Ba2FeWO6 [Immm]
functional: r²SCAN+U
energy above hull: 0.0 meV/atom
density: 7.45 g/cm³